First-principles data

According to DFT (r2SCAN), spinel Lu<sub>2</sub>CdS<sub>4</sub> has a C11 of 94.7 GPa, a C12 of 60.0 GPa and a C44 of 34.5 GPa. At the r²SCAN+rVV10 level, In<sub>5</sub>As<sub>3</sub>S<sub>3</sub> (Pmm2) shows a C44 of 14.3 GPa, a C55 of 25.7 GPa and a C66 of 4.3 GPa. According to DFT (r2SCAN), BaSeF<sub>6</sub> (R-3m) has a C11 of 92.1 GPa, a C12 of 41.0 GPa, a C13 of 29.3 GPa, a C33 of 117 GPa, a C44 of 17.3 GPa and a C14 of -3.0 GPa. At the DFT (r2SCAN) level, CaCu<sub>2</sub>Ge (P6<sub>3</sub>/mmc) shows a C11 of 177 GPa, a C12 of 63.1 GPa, a C13 of 17.6 GPa, a C33 of 95.4 GPa and a C44 of 20.4 GPa. According to DFT (r2SCAN), Sc<sub>3</sub>Mg<sub>3</sub>Pt<sub>2</sub>Au (P-62m) has a C11 of 108 GPa, a C12 of 98.3 GPa, a C13 of 89.7 GPa, a C33 of 107 GPa and a C44 of 34.4 GPa. At the DFT (r2SCAN) level, AgGeTeO<sub>6</sub> (C2/c) shows a C44 of 33.5 GPa, a C55 of 26.1 GPa, a C66 of 74.0 GPa, a C15 of 7.7 GPa, a C25 of 0.7 GPa and a C35 of 10.5 GPa. According to DFT (r2SCAN), La<sub>2</sub>Mg<sub>2</sub>Co (P4/mmm) has a C11 of 81.5 GPa, a C12 of 24.4 GPa, a C13 of 23.0 GPa, a C33 of 79.7 GPa, a C44 of 18.9 GPa and a C66 of 15.7 GPa. At the r²SCAN+rVV10 level, Li2C2N8·2H2O (P-1) shows a C44 of 11.6 GPa, a C55 of 11.8 GPa, a C66 of 4.7 GPa, a C14 of -2.1 GPa, a C15 of -3.0 GPa and a C16 of 0.2 GPa. At the DFT (r2SCAN) level, YMnAl<sub>11</sub> (C2/m) shows a C46 of -5.2 GPa. According to r²SCAN+rVV10, C12H14Cl2N2Sn (P21/c) has a C11 of 26.3 GPa, a C12 of 29.4 GPa, a C13 of 10.3 GPa, a C22 of 74.2 GPa, a C23 of 7.7 GPa and a C33 of 14.7 GPa. According to r²SCAN+rVV10, Y<sub>2</sub>Te (C2/m) has a C46 of 12.5 GPa. At the r²SCAN+U level, ZnFe(PO4)2 (P21/m) shows a C11 of 112 GPa, a C12 of 7.5 GPa, a C13 of 31.0 GPa, a C22 of 149 GPa, a C23 of 8.7 GPa and a C33 of 123 GPa. At the DFT (r2SCAN) level, Sc<sub>4</sub>Si<sub>2</sub>C (C2/m) shows a C11 of 123 GPa, a C12 of 80.9 GPa, a C13 of 71.7 GPa, a C22 of 157 GPa, a C23 of 72.4 GPa and a C33 of 208 GPa. According to r²SCAN+U+rVV10, RuVCl6 (P31m) has a C11 of 26.2 GPa, a C12 of 6.6 GPa, a C13 of 5.0 GPa, a C33 of 101 GPa, a C44 of 3.7 GPa and a C15 of 0.1 GPa. According to DFT (r2SCAN), Li<sub>7</sub>NbO<sub>6</sub> (R3) has a C11 of 170 GPa, a C12 of 62.7 GPa, a C13 of 65.6 GPa, a C33 of 189 GPa, a C44 of 79.8 GPa and a C14 of 9.5 GPa. At the DFT (r2SCAN) level, Bi3O2(PO4)2 (P-1) shows a C45 of 0.6 GPa, a C46 of 5.9 GPa and a C56 of -2.0 GPa.